Within r²SCAN, HfZrC2 in P4/mmm is found to have an electron-phonon interaction constant λel-ph of 0.19, a relative contribution of the three lowest phonon branches to λ of 20 %, a SC transition temperature (Tc) of 0.00 K, a superconducting critical temperature Tc (anisotropic calculation) of 0.00 K, a phonon-enhanced Sommerfeld coefficient of 1.3 mJ/(K² mol of formula units) and a N_↑(EF) + N_↓(EF) of 0.12 per eV per atom.
Within r²SCAN, La₃NiPd₂Sn₃ in P-62m, #189 is found to have an electron-phonon interaction constant λel-ph of 0.13, a relative contribution of the three lowest phonon branches to λ of 23 %, a SC transition temperature (Tc) of 0.00 K, a superconducting critical temperature Tc (anisotropic calculation) of 0.00 K, a phonon-enhanced Sommerfeld coefficient of 5.3 mJ/(K² mol of formula units) and a N_↑(EF) + N_↓(EF) of 0.22 per eV per atom.
HfI3 in P63/mcm was studied in PBEsol + spin-orbit coupling, where its electron-phonon interaction constant λel-ph equals 0.44, its relative contribution of the three lowest phonon branches to λ equals 17 %, its SC transition temperature (Tc) equals 0.23 K, its superconducting critical temperature Tc (anisotropic calculation) equals 0.37 K, its Tc^McMillan equals 0.26 K and its superconducting transition temperature from the Allen–Dynes formula equals 0.27 K.
Within PBEsol + spin-orbit coupling, YAgSn in P6₃mc, #186 is found to have an electron-phonon interaction constant λel-ph of 0.09, a relative contribution of the three lowest phonon branches to λ of 20 %, a SC transition temperature (Tc) of 0.00 K, a superconducting critical temperature Tc (anisotropic calculation) of 0.00 K, a phonon-enhanced Sommerfeld coefficient of 1.1 mJ/(K² mol of formula units) and a N_↑(EF) + N_↓(EF) of 0.15 per eV per atom.
Within PBEsol, Ni₅Ge₃ in C2/c, #15 is found to have an electron-phonon interaction constant λel-ph of 0.36, a relative contribution of the three lowest phonon branches to λ of 23 %, a SC transition temperature (Tc) of 0.00 K, a superconducting critical temperature Tc (anisotropic calculation) of 0.13 K, a phonon-enhanced Sommerfeld coefficient of 16 mJ/(K² mol of formula units) and a N_↑(EF) + N_↓(EF) of 0.62 per eV per atom.
Within r²SCAN, NiCu3 in Cmmm is found to have an electron-phonon interaction constant λel-ph of 0.09, a relative contribution of the three lowest phonon branches to λ of 32 %, a SC transition temperature (Tc) of 0.00 K, a superconducting critical temperature Tc (anisotropic calculation) of 0.00 K, a phonon-enhanced Sommerfeld coefficient of 4.7 mJ/(K² mol of formula units) and a N_↑(EF) + N_↓(EF) of 0.46 per eV per atom.
Sc₃AsS₂ in Immm, #71 was studied in r²SCAN, where its electron-phonon interaction constant λel-ph equals 0.42, its relative contribution of the three lowest phonon branches to λ equals 18 %, its SC transition temperature (Tc) equals 0.62 K, its superconducting critical temperature Tc (anisotropic calculation) equals 0.74 K, its Tc^McMillan equals 0.70 K and its superconducting transition temperature from the Allen–Dynes formula equals 0.71 K.
Sc₂SbSe in Pmmn, #59 was studied in r²SCAN, where its electron-phonon interaction constant λel-ph equals 0.21, its relative contribution of the three lowest phonon branches to λ equals 10 %, its SC transition temperature (Tc) equals 0.00 K, its superconducting critical temperature Tc (anisotropic calculation) equals 0.00 K, its phonon-enhanced Sommerfeld coefficient equals 4.9 mJ/(K² mol of formula units) and its N_↑(EF) + N_↓(EF) equals 0.43 per eV per atom.
Within r²SCAN, Ir₄Si₅ in P2₁/m, #11 is found to have an electron-phonon interaction constant λel-ph of 0.31, a relative contribution of the three lowest phonon branches to λ of 31 %, a SC transition temperature (Tc) of 0.00 K, a superconducting critical temperature Tc (anisotropic calculation) of 0.00 K, a phonon-enhanced Sommerfeld coefficient of 3.8 mJ/(K² mol of formula units) and a N_↑(EF) + N_↓(EF) of 0.14 per eV per atom.
Within PBEsol + spin-orbit coupling, Ta₃C₂ in R-3m, #166 is found to have an electron-phonon interaction constant λel-ph of 0.35, a relative contribution of the three lowest phonon branches to λ of 26 %, a SC transition temperature (Tc) of 0.13 K, a superconducting critical temperature Tc (anisotropic calculation) of 0.12 K, a Tc^McMillan of 0.16 K and a superconducting transition temperature from the Allen–Dynes formula of 0.16 K.
YNiSi in Pnma was studied in r²SCAN, where its electron-phonon interaction constant λel-ph equals 0.45, its relative contribution of the three lowest phonon branches to λ equals 18 %, its SC transition temperature (Tc) equals 0.75 K, its superconducting critical temperature Tc (anisotropic calculation) equals 0.81 K, its Tc^McMillan equals 0.84 K and its superconducting transition temperature from the Allen–Dynes formula equals 0.86 K.
BaIr₂GaAs in I4mm, #107 was studied in PBEsol + spin-orbit coupling, where its electron-phonon interaction constant λel-ph equals 0.22, its relative contribution of the three lowest phonon branches to λ equals 43 %, its SC transition temperature (Tc) equals 0.00 K, its superconducting critical temperature Tc (anisotropic calculation) equals 0.00 K, its phonon-enhanced Sommerfeld coefficient equals 3.5 mJ/(K² mol of formula units) and its N_↑(EF) + N_↓(EF) equals 0.24 per eV per atom.
Ca₃Ni₄Ga₄ in I-43m, #217 was studied in r²SCAN, where its electron-phonon interaction constant λel-ph equals 0.26, its relative contribution of the three lowest phonon branches to λ equals 17 %, its SC transition temperature (Tc) equals 0.00 K, its superconducting critical temperature Tc (anisotropic calculation) equals 0.00 K, its phonon-enhanced Sommerfeld coefficient equals 13 mJ/(K² mol of formula units) and its N_↑(EF) + N_↓(EF) equals 0.40 per eV per atom.
VWMo₂ in Fm-3m, #225 was studied in PBEsol + spin-orbit coupling, where its electron-phonon interaction constant λel-ph equals 0.24, its relative contribution of the three lowest phonon branches to λ equals 25 %, its SC transition temperature (Tc) equals 0.00 K, its superconducting critical temperature Tc (anisotropic calculation) equals 0.00 K, its phonon-enhanced Sommerfeld coefficient equals 5.7 mJ/(K² mol of formula units) and its N_↑(EF) + N_↓(EF) equals 0.49 per eV per atom.
Y₃Ag₄Ge₄ in Immm, #71 was studied in r²SCAN, where its electron-phonon interaction constant λel-ph equals 0.24, its relative contribution of the three lowest phonon branches to λ equals 25 %, its SC transition temperature (Tc) equals 0.00 K, its superconducting critical temperature Tc (anisotropic calculation) equals 0.00 K, its phonon-enhanced Sommerfeld coefficient equals 6.5 mJ/(K² mol of formula units) and its N_↑(EF) + N_↓(EF) equals 0.20 per eV per atom.
Within r²SCAN, orthorhombic CaNbO₃ is found to have an electron-phonon interaction constant λel-ph of 0.35, a relative contribution of the three lowest phonon branches to λ of 6 %, a SC transition temperature (Tc) of 0.16 K, a superconducting critical temperature Tc (anisotropic calculation) of 0.19 K, a Tc^McMillan of 0.19 K and a superconducting transition temperature from the Allen–Dynes formula of 0.19 K.
Within r²SCAN, Ti₈AlC₄ in I4/m, #87 is found to have an electron-phonon interaction constant λel-ph of 0.36, a relative contribution of the three lowest phonon branches to λ of 15 %, a SC transition temperature (Tc) of 0.20 K, a superconducting critical temperature Tc (anisotropic calculation) of 0.22 K, a Tc^McMillan of 0.23 K and a superconducting transition temperature from the Allen–Dynes formula of 0.23 K.
Hf₂Ga in I4/mcm, #140 was studied in r²SCAN, where its electron-phonon interaction constant λel-ph equals 0.55, its relative contribution of the three lowest phonon branches to λ equals 27 %, its SC transition temperature (Tc) equals 1.5 K, its superconducting critical temperature Tc (anisotropic calculation) equals 1.7 K, its Tc^McMillan equals 1.7 K and its superconducting transition temperature from the Allen–Dynes formula equals 1.7 K. Experimentally, it has a superconducting temperature of 0.21 K (C16 (Al2Cu type)).
CsCl-type ZrOs was studied in r²SCAN, where its electron-phonon interaction constant λel-ph equals 0.11, its relative contribution of the three lowest phonon branches to λ equals 40 %, its SC transition temperature (Tc) equals 0.00 K, its superconducting critical temperature Tc (anisotropic calculation) equals 0.00 K, its phonon-enhanced Sommerfeld coefficient equals 0.95 mJ/(K² mol of formula units) and its N_↑(EF) + N_↓(EF) equals 0.18 per eV per atom. In the lab, it shows a superconducting temperature of 1.5 K.
Ni₃Pt in I4/mmm, #139 was studied in PBEsol, where its spin-resolved e-ph coupling parameter λ (minority spin) equals 0.42 and its transport e-ph coupling strength of minority-spin electrons equals 0.47.
Within r²SCAN, Nb2B3 in Cmcm is found to have an electron-phonon interaction constant λel-ph of 0.41, a relative contribution of the three lowest phonon branches to λ of 21 %, a SC transition temperature (Tc) of 0.80 K, a superconducting critical temperature Tc (anisotropic calculation) of 0.95 K, a Tc^McMillan of 0.93 K and a superconducting transition temperature from the Allen–Dynes formula of 0.94 K.
CaZn₂ in Imma, #74 was studied in r²SCAN, where its electron-phonon interaction constant λel-ph equals 0.38, its relative contribution of the three lowest phonon branches to λ equals 35 %, its SC transition temperature (Tc) equals 0.13 K, its superconducting critical temperature Tc (anisotropic calculation) equals 0.15 K, its Tc^McMillan equals 0.16 K and its superconducting transition temperature from the Allen–Dynes formula equals 0.16 K.
Within PBEsol + spin-orbit coupling, Sc₄GeTe₃ in Cmmm, #65 is found to have an electron-phonon interaction constant λel-ph of 0.28, a relative contribution of the three lowest phonon branches to λ of 18 %, a SC transition temperature (Tc) of 0.00 K, a superconducting critical temperature Tc (anisotropic calculation) of 0.00 K, a phonon-enhanced Sommerfeld coefficient of 12 mJ/(K² mol of formula units) and a N_↑(EF) + N_↓(EF) of 0.49 per eV per atom.
Within PBEsol + spin-orbit coupling, W₃Mo in P2/m, #10 is found to have an electron-phonon interaction constant λel-ph of 0.29, a relative contribution of the three lowest phonon branches to λ of 25 %, a SC transition temperature (Tc) of 0.00 K, a superconducting critical temperature Tc (anisotropic calculation) of 0.00 K, a phonon-enhanced Sommerfeld coefficient of 5.3 mJ/(K² mol of formula units) and a N_↑(EF) + N_↓(EF) of 0.44 per eV per atom.
Within PBEsol, GdNiIn in P-62m, #189 is found to have a spin-resolved e-ph coupling parameter λ (minority spin) of 0.47 and a transport e-ph coupling strength of minority-spin electrons of 0.49.
AgSe2 in Pnnm was studied in r²SCAN, where its electron-phonon interaction constant λel-ph equals 0.55, its relative contribution of the three lowest phonon branches to λ equals 32 %, its SC transition temperature (Tc) equals 1.1 K, its superconducting critical temperature Tc (anisotropic calculation) equals 1.2 K, its Tc^McMillan equals 1.2 K and its superconducting transition temperature from the Allen–Dynes formula equals 1.2 K.
Within r²SCAN, TmIrSn in P-62m, #189 is found to have an electron-phonon interaction constant λel-ph of 0.61, a relative contribution of the three lowest phonon branches to λ of 37 %, a superconducting transition temperature neglecting 4f magnetic moments of 1.5 K, an anisotropic superconducting Tc neglecting 4f magnetic moments of 2.7 K, a superconducting transition temperature from the McMillan equation without 4f moments of 1.8 K and an Allen–Dynes Tc neglecting 4f magnetic moments of 1.8 K.
Zr₄BN in Imma, #74 was studied in r²SCAN, where its electron-phonon interaction constant λel-ph equals 0.20, its relative contribution of the three lowest phonon branches to λ equals 15 %, its SC transition temperature (Tc) equals 0.00 K, its superconducting critical temperature Tc (anisotropic calculation) equals 0.00 K, its phonon-enhanced Sommerfeld coefficient equals 5.8 mJ/(K² mol of formula units) and its N_↑(EF) + N_↓(EF) equals 0.34 per eV per atom.
CaMg₅Ga₂ in Immm, #71 was studied in r²SCAN, where its electron-phonon interaction constant λel-ph equals 0.31, its relative contribution of the three lowest phonon branches to λ equals 27 %, its SC transition temperature (Tc) equals 0.00 K, its superconducting critical temperature Tc (anisotropic calculation) equals 0.00 K, its phonon-enhanced Sommerfeld coefficient equals 8.7 mJ/(K² mol of formula units) and its N_↑(EF) + N_↓(EF) equals 0.35 per eV per atom.
Within PBEsol, FeSb₂O₆ in P4₂/mnm, #136 is found to have a spin-resolved e-ph coupling parameter λ (minority spin) of 0.33 and a transport e-ph coupling strength of minority-spin electrons of 0.45.
Within PBEsol + spin-orbit coupling, Sc₃Sb₂Te in P6₃/mmc, #194 is found to have an electron-phonon interaction constant λel-ph of 0.15, a relative contribution of the three lowest phonon branches to λ of 10 %, a SC transition temperature (Tc) of 0.00 K, a superconducting critical temperature Tc (anisotropic calculation) of 0.00 K, a phonon-enhanced Sommerfeld coefficient of 5.7 mJ/(K² mol of formula units) and a N_↑(EF) + N_↓(EF) of 0.35 per eV per atom.
Within r²SCAN, Ca₃Ni₇Zn₂ in R-3m, #166 is found to have an electron-phonon interaction constant λel-ph of 0.23, a relative contribution of the three lowest phonon branches to λ of 12 %, a SC transition temperature (Tc) of 0.00 K, a superconducting critical temperature Tc (anisotropic calculation) of 0.00 K, a phonon-enhanced Sommerfeld coefficient of 26 mJ/(K² mol of formula units) and a N_↑(EF) + N_↓(EF) of 0.74 per eV per atom.